DFT results

| Crystal | Space group | Case | Theory | Remark | Result | experimental value |
|---|---|---|---|---|---|---|
| PdTa4S8 | P63/mmc | - | DFT-r2SCAN | - | magnetisation 0.059 T; spin polarisation at Fermi level -2 % | - |
| SrAlGe | P6_3/mmc, #194 | - | DFT-r2SCAN | - | energy of formation -0.56 eV/atom | - |
| Tl2PdSnSe4 | I4/mcm | (100) surface | DFT-r2SCAN | - | surface energy 0.18 J/m2 | - |
| BiGeSbO6 | P-31c | - | r²SCAN shifted to the HSE06 gap | - | refractive index at long wavelengths 2.09; electronic permittivity 4.37; refractive index at 589 nm 2.15; birefringence at long wavelengths 0.002; birefringence at 589 nm 0.003; Abbe number 26 | - |
| MgSe0.0625S0.9375–Ge0.90625Si0.09375 heterointerface on GaAs(110) | - | - | HSE06 + SOC | - | hole barrier from the first layer into the second -3.155 eV; calculated first layer's gap 4.340 eV; calculated second layer's gap 0.745 eV | - |
| Mg8SbP3N12 | Cm, #8 | - | r²SCAN+rVV10 | - | volume 11.4 Å³/atom | - |
| Sm3Tb(PO4)4 | Cm | - | DFT-r2SCAN | - | energy above hull 1 meV/atom; density 5.48 g/cm³ | - |
| Zn3TeSe2 | Cc | - | r²SCAN+rVV10 | - | energy above hull 14 meV/atom; cohesive energy 2.88 eV/atom; density 5.50 g/cm³; formation energy with spin-orbit coupling -0.712 eV/atom | - |
| double perovskite barium indium tantalate | - | - | DFT-r2SCAN | - | highest phonon frequency 817 cm-1; mean phonon frequency 289 cm-1; Debye temperature of the mean phonon frequency 555 K; widest phonon gap 96 cm-1; zero point energy 53.8 meV/atom; isochoric specific heat at 298 K 0.309 J/(g K) | - |
| Sr4ZnAl | P4/mmm | - | DFT-r2SCAN | - | elastic constant (C11) 40.6 GPa; elastic constant (C12) 8.6 GPa; elastic constant (C13) 12.3 GPa; elastic constant (C33) 28.5 GPa; elastic constant (C44) 13.2 GPa; elastic constant (C66) 17.3 GPa | - |
| Ca2NiPd3Sb4 | P-4m2, #115 | - | DFT-r2SCAN | - | states at the Fermi level 0.46 per eV per atom | - |
| Ba2InSn3 | Cm, #8 | - | DFT-r2SCAN | - | bulk modulus 36 GPa | - |
| P63/mmc C(0001) on Pm-3m K3OI(100) | - | - | r²SCAN+rVV10 | this method failed a lab check: work of separation | work of separation 0.401 J/m² | - |
| InGaMgO4 | R3m, #160 | - | DFT-PBEsol | - | lowest optical phonon at the zone centre (negative if imaginary) 98.00 cm⁻¹; mean electronic relative permittivity 4.013; long-wavelength refractive index (mean over directions) 2.003; birefringence (extraordinary less ordinary index) -0.054 | - |
| Bi2NiO6 | P4_2/mnm, #136 | - | DFT-HSE06 | - | calculated least direct gap 0.51 eV | - |
| MgTaNiIr | F-43m, #216 | - | DFT-r2SCAN | - | energy above hull 39 meV/atom; cohesive energy 5.80 eV/atom; density 12.81 g/cm³; formation energy with spin-orbit coupling -0.441 eV/atom | - |
| zinc-blende indium phosphide | F-43m, #216 | Be–Be complex (Be_In–Be_In) | DFT-r2SCAN | - | binding energy (positive if they attract) (Be_In(-1) + Be_In(-1) → Be_In–Be_In(-2)) -0.38 eV | - |
| BeSnSb2 | I-42d, #122 | - | vdW-DF-cx | - | density 5.54 g/cm³; states at Fermi level 0.01 per eV per atom | - |
| CaFeRuAs2 | I-4m2, #119 | - | DFT-r2SCAN | - | resistivity times mean free path along worst axis 66.6 ×10⁻¹⁶ Ω m² | - |
| Y4GeO8 | Pnma, #62 | vacant Ge site | DFT-HSE06 | - | transition level above valence band (+2/0) 0.73 eV; transition level below conduction band (+2/0) 4.27 eV; transition level above valence band (0/-2) 1.74 eV; transition level below conduction band (0/-2) 3.27 eV; transition level above valence band (-2/-4) 2.51 eV; transition level below conduction band (-2/-4) 2.50 eV | - |
| Al2SiO5 | Pnnm | interstitial Al | r²SCAN with HSE06 band edges | further charges may be stable | zero phonon line (hole capture at charge +1) 3.58 eV; relaxation energy (hole capture at charge +1) 1.62 eV; mean phonon energy (hole capture at charge +1) 55 meV; lower bound on the Huang Rhys factor (hole capture at charge +1) 29.7; classical barrier to nonradiative capture (hole capture at charge +1) 0.59 eV; emission peak if radiative (hole capture at charge +1) 1.96 eV | - |
| hexagonal InGaO3 | P63/mmc | - | r²SCAN+rVV10 | - | calculated band gap 2.23 eV | InGaO3 (β-Ga2O3 type, C2/m): band gap 3.3 eV (approximate) |
| RuSbO4 | I4_1md, #109 | - | DFT-r2SCAN | - | bulk over shear modulus 2.25; longitudinal sound speed 7.19 km/s; transverse sound speed 3.80 km/s; mean sound speed 4.25 km/s; Debye temperature 565 K; minimum lattice thermal conductivity 1.6 W/(m K) | - |
| K2CuNbSe4 | Fddd | - | r²SCAN+rVV10 and r²SCAN | - | electron Frohlich coupling 3.13; electron polaron binding 54 meV; hole Frohlich coupling 3.75; hole polaron binding 65 meV; mean longitudinal polar phonon 17 meV | - |